DFT results

r2SCAN meta-GGA run on CeLaGeSi (space group Amm2) finished: product of resistivity and electron mean free path along the least favourable axis = 31.6 ×10⁻¹⁶ Ω m², degree of spin polarization of the current = -28 %
r2SCAN meta-GGA run on Ta4C2N (space group R-3m) finished: product of resistivity and electron mean free path along the least favourable axis = 30.2 ×10⁻¹⁶ Ω m²